Calculated properties

Q: What does PET-OMat-S (machine-learned potential) give for Li4ScNbN4 (P2/m)?
A: The cell volume is 97.37 Å³ and the number of formula units Z is 1.

Q: What does PET-OMAD-S (machine-learned potential) give for SrCAs2 (R-3m)?
A: The cell volume (hexagonal axes) is 399.1 Å³, the number of formula units Z is 3 and the volume per atom is 33.26 Å³.

Task: estimate the PET-MAD-S 1.6+D3(BJ) (machine-learned potential) result for FrNaHgS2 (I-4m2).
Answer: unit cell volume (Z = 2) 287.6 Å³ and volume per atom 28.76 Å³

Task: estimate the r2SCAN meta-GGA result for SrNi4Al8 (I4/mmm).
Answer: cell volume V (26 atoms) 380.4 Å³ and volume per atom 14.63 Å³

Q: What does HSE06 hybrid DFT give for GdOF (P4/nmm)?
A: The unit cell volume (Z = 2) is 73.70 Å³.

Q: What does r2SCAN meta-GGA give for KCuHfS3 (Cmcm)?
A: The conventional cell volume is 511.9 Å³ and the number of formula units Z is 4.

Task: estimate the DFT (PBEsol) result for ScCu4Hg (F-43m).
Answer: cell volume (24 atoms) 335.0 Å³

Q: What does DFT (PBEsol) give for NiSe2 (Pa-3)?
A: The unit cell volume is 198.4 Å³, the number of formula units Z is 4 and the volume per atom is 16.54 Å³.

Task: estimate the r2SCAN meta-GGA result for Ti3Sb (Pm-3m).
Answer: unit cell volume (Z = 1) 71.00 Å³

Task: estimate the HSE06 hybrid DFT result for AgPtF6 (P-1).
Answer: cell volume V (8 atoms) 115.1 Å³

Q: What does r2SCAN meta-GGA give for PdAg2Zn9 (P-1)?
A: The volume of the conventional unit cell (Z = 1) is 174.2 Å³.

Task: estimate the HSE06 hybrid DFT result for Pt2Ni3Pb4 (P3m1).
Answer: unit cell volume 169.3 Å³, number of atoms in the cell 9 and volume per atom 18.82 Å³